Calculated properties

compound  space group  case  theory  remark  result  experimental value
I-42d AgAlTe2(110) on F-43m GaSb(110)  -  -  r2SCAN+rVV10  not checked against measurements  valence band offset Ev(AgAlTe₂) − Ev(GaSb) -0.71 eV; conduction band offset Ec(AgAlTe₂) − Ec(GaSb) 0.57 eV  -
orthorhombic KTA (KTiO(AsO₄))  Pna2₁, No. 33  -  B3LYP  -  static dielectric constant ε0 15.3  static permittivity 18
monoclinic LaCa₂AsO₆  P2₁/c, No. 14  -  MACE-MPA-0 (machine-learned potential)  -  bulk modulus B0 127 GPa  -
monoclinic InCdMgKSe₂S₂  C2, No. 5  -  PBEsol  -  formation energy per atom -0.86 eV per atom  -
cubic PtHfSi  F4̄3m, No. 216  -  r2SCAN  -  energy spacing of the two uppermost valence bands 0.00 eV  -
Ag2CdO4  I41/a  at 600 K  r2SCAN  -  phonon frequency below which 50% of the heat is carried 57 1/cm; phonon frequency below which 90% of the heat is carried 205 1/cm  -
cubic InMnNb₆  Pm3̄, No. 200  -  r2SCAN  -  EFG Vzz (Nb) 10.2 ×10²¹ V/m²; quadrupole asymmetry parameter for niobium 0.61; absolute value of the nuclear quadrupole coupling constant of niobium 78.8 MHz; highest-frequency Nb NQR line 12.7 MHz; EFG Vzz (Mn) 0.00 ×10²¹ V/m²; EFG Vzz (In) 0.00 ×10²¹ V/m²  -
orthorhombic FeCaSi₂  Cmcm, No. 63  -  MACE-MPA-0 (machine-learned potential)  -  volume 17.3 Å³ per atom  -
Cs2WSCl5  I4mm  -  r2SCAN+U+rVV10 shifted to the HSE06 gap  -  theoretical onset energy in excess of the band gap Eg 0.52 eV; direct absorption edge (α = 10 μm⁻¹) 2.99 eV; optical absorption coefficient for vertical transitions at a wavelength of 589 nm 0.00 per μm; η_max of an ideal 0.5 μm thick solar cell (direct transitions only) 9.6 %  -
orthorhombic disilver sulfide (Ag₂S)  P2₁2₁2₁, No. 19  -  r2SCAN  -  orbital-resolved DOS at EF for Ag 4d (eV⁻¹ per Ag atom) 0.007; orbital-resolved DOS at EF for S 3p (eV⁻¹ per S atom) 0.032  -
hexagonal Al₃U₂C₄  P6₃/mmc, No. 194  -  r2SCAN  -  bare intraband plasma frequency ħω_p 1.43 eV; minimum Drude plasma frequency over polarization directions 0.45 eV; lowest plasmon energy 17.60 eV; solar absorptance αs (opaque) 60 %; T_vis of a 10 nm film 35 %; bandwidth of hyperbolic dispersion 0.00 eV  -
monoclinic AgCuGeS₂Te  Cm, No. 8  ε_biax = +3% in the (010) plane  PET-MAD-S 1.6 (machine-learned potential)  -  ΔE vs. the undeformed cell 12.79 meV per atom; average in-plane stress (tensile positive) 2.941 GPa  -